Q: What does DFT (LDA) give for orthorhombic SnS2 [Ibam]?
A: The volume is 27 Å3/atom.

Q: What does MACE-MPA-0 (machine-learned potential) give for RbO2Cl [C2/c] (remark: doubtful: it relaxed to a cell whose proportions differ from the given one's by over 8%)?
A: The E_f is -0.9 eV/atom.

Q: What does r2SCAN+U give for monoclinic Ni5O4(AsO4)2 [C2]?
A: The asymptotic Curie temperature is 39 K.

Q: What does r2SCAN+rVV10 give for triclinic RbCeCuBr6 [P-1]?
A: The Ce atomic magnetic moment μ(Ce) is 0.73 μ_B and the Cu atomic magnetic moment μ(Cu) is -0.40 μ_B.

Q: What does r2SCAN+U give for trigonal NiU2O6 [P321] (T = 600 K)?
A: The lattice heat conductivity is 3.0 W m-1 K-1, the isotopically pure lattice thermal conductivity is 3.0 W m-1 K-1, the κ_lat (grain size 100 nm) is 2.4 W m-1 K-1, the thermal diffusivity due to phonons is 1.0 mm²/s, the C_V/V is 2.96 MJ/(m³ K) and the heat-capacity-weighted anharmonic linewidth (% of frequency) is 4.2.

Q: What does hybrid DFT (HSE06) give for monoclinic NaZnBe2F8 [C2/m]?
A: The theoretical band gap E_g is 0.0 eV.

Q: What does DFT (r2SCAN) give for rhombohedral Al4As3Sb [R3m] (uniaxially strained by +1% along [0001])?
A: The electron band mass is 0.32 m_0.

Q: What does PBEsol+DMFT give for a neutral Pd vacancy in PdZnF4 [I-4] (24-atom cell)?
A: The largest local d moment surviving at long times in the paramagnet is 0.999 μ_B and the largest equal-time local magnetic moment of any d shell is 1.207 μ_B.

Task: estimate the r2SCAN+rVV10 result for a Pmn21 WTe2(001)/Pnma BaCO3(001) stack.
Answer: minimum atom–atom distance between film and substrate 3.47 Å and interface dipole Δ 0.68 eV

Q: What does DFT (r2SCAN) give for a (0001)-oriented surface of hexagonal Ba3RuN3 [P63/m] (film 8.2 angstroms in thickness)?
A: The E_vac − E_F is 2.4 eV.

Q: What does r2SCAN+rVV10 with HSE06 band edges give for an antimony vacancy defect (VSb) in rhombohedral K3Au3Sb2 [R-3m]?
A: The charge-state transition level (1+/0) referenced to the VBM is 1.38 eV and the charge-state transition level (1+/0) under the CBM is 0.01 eV.

Task: estimate the DFT (r2SCAN) result for trigonal Mg2PbCl6 [P-31m] (biaxial ε_∥ = +3%, (0001) plane) (remark: doubtful).
Answer: direction-averaged hole mass m_h (harmonic mean) 1.090 m_0